formula, space group, functional, remark, Ba₃Y₄O₉–Ba₃La₄O₉ mixing energy (R3 endmembers as reference) [meV/atom]
Ba₃La₂Y₂O₉, R3, LDA, doubtful: it includes the strain energy of another functional's geometry, -7.676